According to DFT-HSE06, Cr2Se2ICl (space group Pmm2) has a calculated bandgap of 0.93 eV.